First-principles data

Compound  Method  Remark  Result
SnSb2Te4 on PtTeS  r²SCAN+rVV10 with HSE06 band edges  unreliable, as it has next to no gap; this method failed a lab check: barrier for holes  band offset VBM(PtTeS) − VBM(SnSb$_{2}$Te$_{4}$) -0.899 eV
Sb2Te2Se on HfS3  r²SCAN+rVV10 with HSE06 band edges  this method failed a lab check: barrier for holes  band offset VBM(HfS$_{3}$) − VBM(Sb$_{2}$Te$_{2}$Se) -1.328 eV